Simulation summary

formula	space group	method	result
ZnGeO3	Amm2	revTPSS	volume of the conventional unit cell (10 atoms) 147.3 Å³
tetragonal B2 La2 Ni1 Pd1 Rh4	I4/mmm	DFT (r2SCAN)	volume of the conventional unit cell (Z = 2) 305.8 Å³
monoclinic Cl6 Cu2 Hg1 K2	C2/m	r2SCAN+rVV10	volume of the conventional unit cell (22 atoms) 562.5 Å³
rhombohedral Se1 Te1 Zn2	R3m	PET-OMat-S+D3(BJ) (machine-learned potential)	volume of the conventional unit cell (hexagonal axes) 305.0 Å³; number of formula units Z 3
tetragonal Al1 Co12 Ga1 Ta2	I4/mmm	SevenNet-0 (machine-learned potential)	volume of the conventional unit cell 375.1 Å³; number of formula units Z 2; volume per atom 11.72 Å³
Heusler Co₂MnSi	-	DFT (LDA)	volume of the conventional unit cell (16 atoms) 167.6 Å³
monoclinic Ba1 P1 Te3	P2₁/c	DFT (r2SCAN)	volume of the conventional unit cell 723.6 Å³; number of formula units Z 4
tetragonal Pb1 Sn1	I4̄m2	DFT (r2SCAN)	volume of the conventional unit cell (4 atoms) 120.2 Å³
monoclinic As1 In7 P6	Cm	r2SCAN+D3(BJ)-ATM	volume of the conventional unit cell 723.7 Å³; number of atoms in the cell 28
tetragonal Al2 Mn1	P4/mmm	PET-OMat-S (machine-learned potential)	volume of the conventional unit cell 48.02 Å³; number of formula units Z 1; volume per atom 16.01 Å³
tetragonal Ba1 O6 Si2 Zn1	I4/m	DFT-PBE	volume of the conventional unit cell 563.6 Å³; number of formula units Z 4
Zr6CuBi2	P-62m	DFT (r2SCAN)	volume of the conventional unit cell 202.0 Å³; number of formula units Z 1
trigonal Bi1 Ga1 H1 Rb1	P3m1	DFT (LDA)	volume of the conventional unit cell (Z = 1) 102.5 Å³; volume per atom 25.62 Å³
cubic perovskite BaNbO₃	Pm3̄m	DFT (r2SCAN)	volume of the conventional unit cell 68.88 Å³; number of formula units Z 1
Hg2ZnSeTe2	I-4m2	DFT-PBEsol	volume of the conventional unit cell (12 atoms) 364.3 Å³; volume per atom 30.35 Å³
tetragonal Ag4 Cd6 In7 Li3 S20	I4̄	r2SCAN+rVV10	volume of the conventional unit cell (Z = 2) 1918 Å³; volume per atom 23.98 Å³
Cs2PbF6	P-3m1	PET-MAD-S 1.6 (machine-learned potential)	volume of the conventional unit cell (9 atoms) 178.9 Å³
CrWVO6	P-421m	DFT-PBEsol	volume of the conventional unit cell (Z = 2) 184.7 Å³; volume per atom 10.26 Å³
hexagonal TiB₂	-	DFT-PBEsol	volume of the conventional unit cell (3 atoms) 25.11 Å³
NiPd3Cu2	P-3m1	DFT (r2SCAN)	volume of the conventional unit cell (6 atoms) 79.38 Å³
hexagonal Ba1 O3 Pt1	P6₃mc	DFT (r2SCAN)	volume of the conventional unit cell 156.5 Å³; number of atoms in the cell 10
h-ScN	-	DFT-PBE	volume of the conventional unit cell (4 atoms) 54.12 Å³
Te4Sb3AsBr4	Cm	rVV10	volume of the conventional unit cell 801.7 Å³; number of formula units Z 2
BeAl2O4	Pnma	DFT (r2SCAN)	volume of the conventional unit cell (28 atoms) 227.6 Å³